DFT results

With HSE06, we obtain for AgCs$_{2}$O$_{4}$Pt (Amm2) a highest Pt on-site moment magnitude within atom-centered spheres of 0.45 μB and a highest O on-site moment magnitude within atom-centered spheres of 0.11 μB.
With HSE06 with r2SCAN's spin-orbit shift, we obtain for a bilayer with CdI$_{2}$ on top of HfS$_{3}$ a calculated bandgap of HfS$_{3}$ of 1.94 eV and a calculated bandgap of CdI$_{2}$ of 3.12 eV.
With r2SCAN, we obtain for CeCm$_{4}$N$_{5}$ (R-3m) an unscreened plasma energy of the conduction electrons of 2.00 eV, a lowest principal unscreened plasma frequency of 1.09 eV, a first (lowest) plasmon energy of 14.97 eV, a solar absorptance at zero transmittance of 67 %, a daylight transmittance of a 10 nm film of 52 % and a hyperbolic spectral bandwidth Δ(ħω) of 0.00 eV.
With PBEsol, we obtain for the Vac$_{\mathrm{Ge}}^{0}$ defect (site 1 of 2) in GeY$_{2}$ (P31m) (27-atom simulation cell) a density of electronic states g(E) within roughly 0.4 eV on either side of the Fermi level of 1.287 states/eV per atom.
Calculations on the (1 0 0) surface plane of Pd$_{2}$RhTe$_{4}$ (C2/m) (terminated by Pd over Te) with r2SCAN yield an outward shift δz of outer Pd atoms with respect to mid-slab of -2.41 Å.
Calculations on AsCaO$_{2}$Pa (I4mm) with r2SCAN shifted to the HSE06 gap yield a refractive index at 589 nm (E ⊥ c) of 3.87 and a n (E ∥ c, λ = 589 nm) of 3.81.
Calculations on the (102) surface of CaFeAl4 (Pmma) with r2SCAN yield a surface energy σ of 1.23 J m-2.
With r2SCAN, we obtain for Ag2InBS4 (I-4) an electron DOS effective mass of 0.21 m_e, an electron effective density of states (Nc) at 300 K of 2.3e+18 per cm³, a spacing of the two lowest CBs of 1.28 eV, a hole mass of 0.94 m_e, a density of states effective mass of holes of 2.3 m_e and an effective density of states in the valence band at 300 K of 8.8e+19 per cm³.
Calculations on Rh$_{3}$ScSi$_{2}$ (Imma) with r2SCAN yield a CIE L* of 77, a color coordinate a* of 2, a b* of 6 and a C* value in CIELAB color space of 7.
With vdW-DF-C09, we obtain for AgAlGeS4 (I-4) (-2% uniaxial strain along [001]) (remark: doubtful) an effective mass of electrons of 1.29 m_e.
Calculations on Ba$_{2}$LaO$_{6}$Os (Fm-3m) with HSE06 yield a calculated E$_{g}$ (direct) of 2.22 eV.
Calculations on LiAt (P63/mmc) with r2SCAN+rVV10 yield an average volume per atom of 29.2 A^3/atom.